barysilite (Pb8MnSi6O21) was studied in r2SCAN+U, where its magnetisation equals 0.11 T.

LiZnCrF6 (P-31c) was studied in r2SCAN+U, where its magnetisation equals 0.37 T.

Ce4Pu3O12 (P-1) was studied in r2SCAN+U, where its magnetisation equals 0.63 T and its spin polarisation at Fermi level equals 100 %.

Within r2SCAN+U, Na3Tl3PuI8 (R-3m, no. 166) is found to have a magnetisation of 0.11 T.

CoCrCl6 (C2, no. 5) was studied in r2SCAN+U+rVV10, where its magnetisation equals 0.21 T.

Ca13Y6F43 (R3, no. 146) was studied in r2SCAN, where its magnetisation equals 0.015 T.

Eu4LuSn3S12 (Pmc21) was studied in r2SCAN, where its magnetisation equals 0.35 T and its spin polarisation at Fermi level equals 42 %.

Ca2NiZn2P3 (P63/mmc, no. 194) was studied in r2SCAN, where its magnetisation equals 0.025 T and its spin polarisation at Fermi level equals -55 %.

Ce2Ni12P7 (P-6, no. 174) was studied in r2SCAN, where its magnetisation equals 0.062 T and its spin polarisation at Fermi level equals 16 %.

Y2Co5B2 (Cmcm, no. 63) was studied in r2SCAN, where its magnetisation equals 0.19 T and its spin polarisation at Fermi level equals -25 %.

Ba2NiPt4Sn3 (P-4m2, no. 115) was studied in r2SCAN, where its magnetisation equals 0.054 T and its spin polarisation at Fermi level equals -8 %.

Within r2SCAN+U, Rb2NaPuCl6 (P21/c) is found to have a magnetisation of 0.19 T.

Cr2NiRh6 (C2/m, no. 12) was studied in r2SCAN, where its magnetisation equals 0.20 T and its spin polarisation at Fermi level equals 35 %.

Within r2SCAN, CeIrGaH (P4/nmm) is found to have a magnetisation of 0.16 T and a spin polarisation at Fermi level of 60 %.

Within r2SCAN+U, AcAl2CrO6 (C2/c, no. 15) is found to have a magnetisation of 0.29 T.

Sc3Bi2 (P4/m, no. 83) was studied in r2SCAN+rVV10, where its magnetisation equals 0.14 T and its spin polarisation at Fermi level equals 38 %.